First-principles data

r²SCAN+rVV10 predicts that RbHoO₂(0001) (R3̄m) covered by Cr(111) (Im3̄m) has a shortest distance across the interface of 3.74 Å and an interfacial dipole of 2.19 eV.

r²SCAN+rVV10 gives AlGaAs₂(100) (P4̄m2) [zincblende (110)] covered by NbGe₂(101̄0) (P6₂22) a shortest distance across the interface of 2.44 Å and an interfacial dipole of -0.73 eV.

r²SCAN+rVV10 predicts that InF₃(011̄2) (R3̄c) covered by CuSe₂(010) (Pnnm) has a shortest distance across the interface of 1.97 Å and an interfacial dipole of -0.222 eV.

r²SCAN+rVV10 gives Sr₂Sn(100) (Pnma) covered by PrH₂(110) (Fm3̄m) a shortest distance across the interface of 2.40 Å and an interfacial dipole of -0.22 eV.

r²SCAN+rVV10 predicts that ZrS₃(001) (P2₁/m) covered by C(110) (Fd3̄m) has a shortest distance across the interface of 1.84 Å.

r²SCAN+rVV10 gives SnNb₂O₆(100) (C2/c) covered by ThRh₃(111) (Pm3̄m) a shortest distance across the interface of 2.43 Å and an interfacial dipole of 0.18 eV.

r²SCAN+rVV10 predicts that I4/mcm Mo2B(101) on Fm-3m PbSe(110) has a shortest distance across the interface of 2.38 Å.

r²SCAN+rVV10 gives InGaP₂(100) (P4̄m2) [zincblende (110)] covered by SiO₂(100) (I4̄2d) a shortest distance across the interface of 1.83 Å.

r²SCAN+rVV10 gives Cs₂S₃(110) (Cmc2₁) covered by WSi₂(110) (I4/mmm) a shortest distance across the interface of 2.38 Å and an interfacial dipole of 1.62 eV.

r²SCAN+rVV10 predicts that Ga₂O₃(100) (C2/m) covered by RuO₂(100) (P4₂/mnm) has a shortest distance across the interface of 1.89 Å and an interfacial dipole of 0.283 eV.

r²SCAN+rVV10 predicts that P-6m2 LiPd(10-10) on P-6m2 WN(10-10) has a shortest distance across the interface of 2.00 Å.

r²SCAN+rVV10 gives RuS₂(100) (Pa3̄) covered by Fe₃O₄(100) (Fd3̄m) a shortest distance across the interface of 2.39 Å and an interfacial dipole of -0.99 eV.

r²SCAN+rVV10 predicts that C(110) (Fd3̄m) covered by La₂Hf₂O₇(110) (Fd3̄m) has a shortest distance across the interface of 1.38 Å.

r²SCAN+rVV10 predicts that UO₂F₂(0001) (R3̄m) covered by CrSb(0001) (P6₃/mmc) has a shortest distance across the interface of 1.94 Å and an interfacial dipole of -3.36 eV.

r²SCAN+rVV10 gives CdZnTe₂(100) (P4̄m2) [zincblende (110)] covered by CuAl₂(211) (I4/mcm) a shortest distance across the interface of 2.59 Å and an interfacial dipole of -0.263 eV.

r²SCAN+rVV10 predicts that AgIn₅Se₈(001) (P4̄2m) covered by MgAg(100) (Pm3̄m) has a shortest distance across the interface of 2.54 Å and an interfacial dipole of -1.80 eV.

r²SCAN+rVV10 gives PbI₂(0001) (P6₃mc) [4H polytype] covered by YSi₂(112̄0) (P6/mmm) a shortest distance across the interface of 3.39 Å and an interfacial dipole of 0.0679 eV.

r²SCAN+rVV10 gives Ni₃Sn₄(100) (C2/m) covered by Zr(101̄0) (P6₃/mmc) a shortest distance across the interface of 2.49 Å.

r²SCAN+rVV10 gives GeO₂(100) (P4₂/mnm) covered by Nb(110) (Im3̄m) a shortest distance across the interface of 1.98 Å and an interfacial dipole of -0.90 eV.

r²SCAN+rVV10 gives I-42d CuInTe2(001) on F-43m ZnTe(100), fit 2 a minimum film–substrate interatomic distance of 2.56 Å.

r²SCAN+rVV10 predicts that PbTi₃O₇(001) (P2₁/m) covered by Mo(111) (Im3̄m) has a shortest distance across the interface of 2.14 Å and an interfacial dipole of -0.377 eV.

r²SCAN+rVV10 predicts that Si₂N₂O(110) (Cmc2₁) covered by Cu(100) (Fm3̄m) has a shortest distance across the interface of 2.02 Å and an interfacial dipole of -0.56 eV.

r²SCAN+rVV10 gives Fm-3m Al(100) on P4/nmm SnO(001) a shortest distance across the interface of 2.77 Å and an interfacial dipole of 0.446 eV.

r²SCAN+rVV10 predicts that La₂O₃(0001) (P3̄m1) covered by Si(111) (Fd3̄m) has a shortest distance across the interface of 1.71 Å.